Calculated properties

crystal  space group  case  theory  remark  result
LN-type zinc metatitanate  -  Mo_Zn, site fraction 1/8  hybrid DFT (HSE06)  doubtful: differences from other cells or methods may come from unequal k-meshes, smearings or other settings  largest spin moment on one atom 1.667 μB
SnGeS4  No. 82  -  DFT (r2SCAN)  -  formation energy -0.4 eV per atom
MnFeCoSi  No. 216  -  DFT (r2SCAN)  -  formation energy -0.3 eV per atom
HfSi2O6  No. 21  at a pressure of 20 GPa  mBJ  -  mean electron effective mass 1.13 electron masses
Li4Ba3Sb4  No. 71  -  r²SCAN+rVV10  -  interband ε2 (0.5 eV) 0.43; interband ε2 (0.75 eV) 0.27; interband ε2 (1 eV) 1.3; interband ε2 (1.25 eV) 2.6; interband ε2 (1.5 eV) 2.7; interband ε2 (2 eV) 2.9
LaYMo2O8  No. 82  -  hybrid DFT (HSE06)  -  theoretical band gap 1.7 eV
HoPt4In  F-43m  -  DFT (r2SCAN)  -  volume 18 Å³ per atom
GaAlP2  P-4m2  at 600 K  DFT (r2SCAN)  -  lattice thermal conductivity 23 W/(m K); isotopically pure lattice thermal conductivity 23 W/(m K); lattice thermal conductivity in 100 nm grains 11 W/(m K); lattice thermal diffusivity 12 mm²/s; isochoric heat capacity 1.94 MJ/(m³ K); heat capacity weighted anharmonic linewidth percent of frequency 1.1
KSnSb  No. 186  CB electrons  r²SCAN+SOC  The undoped crystal's own electrons and holes change the coefficient by 10 μV/K or more up to 10¹⁸ per cm³ at 600 K and up to 10¹⁹ at 900 K, and the second set's often at heavier doping and lower temperature too. Those values hang on the gap, and on giving electrons and holes the same relaxation time. r2SCAN usually makes a gap too narrow. HSE06 gives these bands a gap of 0.64 eV  highest power factor over relaxation time (300 K) 17 ×10¹⁰ W/(m K² s); highest power factor over relaxation time (600 K) 47 ×10¹⁰ W/(m K² s); highest power factor over relaxation time (900 K) 84 ×10¹⁰ W/(m K² s)
Ba2SiSSe3  No. 11  -  SevenNet-l3i5+D3(BJ) (machine-learned potential)  without LO-TO splitting  highest zone-center phonon frequency 485 cm⁻¹
Sr2Hf3O8  No. 12  Tm_Sr  r²SCAN with HSE06 band edges  further charges may be stable  emission width at 300 K (hole capture at charge 0) 0.68 eV
NaNbOBr4  No. 5  -  r²SCAN+rVV10  -  electrons per atom (filled shells, Nb 4d) 2.9; band centre from the valence band top (filled shells, Nb 4d) -3.24 eV; electrons per atom (filled shells, O 2p) 4.7; band centre from the valence band top (filled shells, O 2p) -3.46 eV; electrons per atom (filled shells, Br 4p) 5.3; band centre from the valence band top (filled shells, Br 4p) -1.45 eV